Simulation summary

When ordered Si$_{2.5}$Ge$_{0.5}$C$_{2}$ (Imm2) is calculated with PET-OMat-S (machine-learned potential), the conventional cell volume (20 atoms) is 241.6 Å³ and the volume per atom is 12.08 Å³.

When ordered Hf$_{0.5}$Zr$_{0.5}$N (P4/mmm) is calculated with PET-OMat-S (machine-learned potential), the conventional cell volume (4 atoms) is 47.55 Å³.

When Sc$_{2}$In$_{2}$AlN$_{5}$ (C2/m) is calculated with PET-OMat-S (machine-learned potential), the conventional cell volume is 231.2 Å³ and the number of atoms in the cell is 20.

When Ni9Cu3Zn4N4 (Pm-3m) is calculated with DFT-r2SCAN, the conventional cell volume (Z = 2) is 424.0 Å³.

We ran DFT-PBE on CsNaI$_{2}$ (Pna2$_{1}$) and found that its conventional cell volume is 821.6 Å³, its number of formula units Z is 4 and its volume per atom is 51.35 Å³.

We ran DFT-PBE on AuBO2 (R-3m) and found that its conventional cell volume (hexagonal axes) is 115.8 Å³, its number of formula units Z is 3 and its volume per atom is 9.651 Å³.

When FeAl2 (Pmmm) is calculated with DFT-PBE, the conventional cell volume is 46.09 Å³ and the number of atoms in the cell is 3.

When Ga$_{4}$GeS$_{4}$ (Pa$\bar{3}$) is calculated with DFT-r2SCAN, the conventional cell volume is 1530 Å³ and the number of atoms in the cell is 72.